Computed values

Within the study of doping limits (r2SCAN+rVV10, against HSE06's band edges), Cd2ZnSe3 (space group Imm2) is found to have an n-type pinning energy below the CBM of -0.62 eV, a p-type dopability limit above the valence band edge of -0.29 eV and a minimum of the electron and hole doping limits of -0.62 eV.